Mn₄ZnC₂P (P6̄m2, No. 187) by r2SCAN → DOS at EF 0.19 per eV per atom
La2Y (P63/mmc) by PBEsol → volume 32.9 A^3/atom
Ni₆GaGe (nickel gallium germanide) (Fm3̄m, No. 225) by r2SCAN → Bader partial charge averaged over Ni sites -0.11 e, Bader partial charge averaged over Ga sites 0.45 e, Bader partial charge averaged over Ge sites 0.23 e
TlAgSe (thallium silver selenide) (Pnma, No. 62) by HSE06+SOC → thermoelectric power of the undoped crystal at 600 K -321 μV K⁻¹, thermoelectric power of the undoped crystal at 900 K -223 μV K⁻¹
CoPd7 (Fm-3m) by r2SCAN → bulk modulus 176 GPa
intermetallic MnNi₄Zn (C2/m, No. 12) by r2SCAN → elastic tensor component C11 264 GPa, elastic tensor component C12 166 GPa, elastic tensor component C13 97.3 GPa, elastic tensor component C22 222 GPa, elastic tensor component C23 150 GPa, elastic tensor component C33 277 GPa
TiWSe₂Te₂ (P6̄m2, No. 187) by r2SCAN+rVV10 → mean density of states in a window of roughly ±0.2 eV centred on EF 0.294 states/eV per atom
FeNi₂ZnN (iron nickel zinc nitride) (P4/mmm, No. 123) by r2SCAN → elastic tensor component C11 350 GPa, elastic tensor component C12 127 GPa, elastic tensor component C13 108 GPa, elastic tensor component C33 372 GPa, elastic tensor component C44 64.2 GPa, elastic tensor component C66 57.7 GPa
Tl₃AgNp₂S₆ (thallium silver neptunium sulfide) (C2/m, No. 12), 237Np Mössbauer spectroscopy by r2SCAN+rVV10 → Np isomer shift δ (vs. NpAl₂) -4 mm/s
intermetallic Hf₂Au₃ (I4/mmm, No. 139) by r2SCAN → hafnium electric field gradient (EFG) asymmetry parameter 0.00
NaLi3CuAgSb2 (Pmm2) by r2SCAN+rVV10 → volume 17.6 A^3/atom
Y7Zn (P4/mmm) by r2SCAN → Y 4d PDOS at EF (states/eV/Y atom) 0.92, Zn 3d PDOS at EF (states/eV/Zn atom) 0.013
Ga₂AlSb₃ (gallium aluminum antimonide) (Cmc2₁, No. 36) by PBEsol → lowest zone-center optical phonon frequency (negative if imaginary) 39.11 1/cm, mean phonon thermal conductivity κph at a temperature of 300 K 26.04 W/m·K, lattice thermal conductivity (κxx + κyy + κzz)/3 at 300 K with one isotope per element 26.57 W/m·K
K₄CeHo₃O₈ (potassium cerium holmium oxide) (R3̄m, No. 166) by HSE06 (remark: 4f levels left out) → calculated band gap Eg 2.55 eV
K3Na3ScBr8 (R-3m) by r2SCAN+rVV10 → m*_DOS (electrons) 7.0 m_e, Nc at 300 K 4.6e+20 per cm³, spacing of the two lowest conduction bands in the spin channel of the CBM 0.00 eV, separation between the spin-up and spin-down conduction band minima 0.08 eV, hole effective mass 17 m_e, hole DOS effective mass 10 m_e
Ag2SbAsSe4 (Imma) by r2SCAN → Ag 4d PDOS at EF (states/eV/Ag atom) 0.023, Sb 5s PDOS at EF (states/eV/Sb atom) 0.046, Sb 5p PDOS at EF (states/eV/Sb atom) 0.020, As 4s PDOS at EF (states/eV/As atom) 0.003, As 4p PDOS at EF (states/eV/As atom) 0.16, Se 4p PDOS at EF (states/eV/Se atom) 0.068